r2SCAN run on PuNa₂SbS₄ [#10] finished: distance to the convex hull = 30 meV/atom, cohesion energy = 3.81 eV per atom, density ρ = 4.79 g/cm^3, ΔHf (incl. SOC) = -1.329 eV per atom
r2SCAN run on FeMnSi [#189] finished: number of 3d electrons per manganese atom in filled states = 5.8, Mn 3d-band center vs. EF (occupied states) = -2.46 eV, number of 3d electrons per iron atom in filled states = 7.0, Fe 3d-band center vs. EF (occupied states) = -2.12 eV, number of 3p electrons per silicon atom in filled states = 3.2, Si 3p-band center vs. EF (occupied states) = -4.17 eV
r2SCAN run on Y2CoNi3 [R-3m] finished: EFG tensor eigenvalue Vzz for Co = 2.87 ×10²¹ V/m², asymmetry parameter η of the Co EFG tensor = 0.04, modulus of the cobalt nuclear quadrupole coupling e²Qq/h = 29.2 MHz, Co NQR frequency ν_NQR (highest line) = 6.25 MHz
r2SCAN run on SnZnLa [#194] finished: reflectance at 450 nm = 48 %, reflectance at 550 nm = 51 %, reflectance at 633 nm = 54 %, reflectance at 650 nm = 54 %
r2SCAN+rVV10 run on SnGe₅Te₇ [#36] finished: ρλ product along the least favorable axis = 77.4 ×10⁻¹⁶ Ω m²
r2SCAN+rVV10 with HSE06 band edges run on Cd₄TeSe₃ [#215], Li dopant on a Cd site (remark: further charges may be stable) finished: trap level Et − Ev (−1/0) = 0.20 eV, trap depth Ec − Et (−1/0) = 1.20 eV
AM05 run on CuCo₃LuC [#191] finished: average DOS within approximately ±0.4 eV of the Fermi level = 1.044 states/eV per atom
r2SCAN run on AlV₂Nb [#123] finished: ε″ (interband, 3 eV) = 22, ε″ (interband, 5 eV) = 9.9
r2SCAN run on SrGa2S4 [I422], at 300 K finished: cubic-to-harmonic force ratio in percent at classical thermal displacements = 18, four-phonon share of heat-carrying phonon scattering in per cent = 10, coherence contribution to lattice thermal conductivity in percent = 4
r2SCAN run on Ir₂NiCr [#47] finished: absorptive part ε2 of the interband dielectric function averaged from 800 to 2500 nm = 75
r2SCAN + SOC run on Bi2ScAlO6 [P21/c], electrons finished: thermoelectric power at 900 K and a carrier density of 1e+18 cm⁻³ = -781 μV/K, thermoelectric power at 900 K and a carrier density of 1e+19 cm⁻³ = -583 μV/K, thermoelectric power at 900 K and a carrier density of 1e+20 cm⁻³ = -386 μV/K, thermoelectric power at 900 K and a carrier density of 1e+21 cm⁻³ = -196 μV/K
r2SCAN with HSE06 band edges run on CuAu-ordered AlGaN₂ [#115], Al self-interstitial, at the chemical potential limit most favorable to the defect (remark: further charges may be stable) finished: defect formation enthalpy with the Fermi energy at midgap = 5.58 eV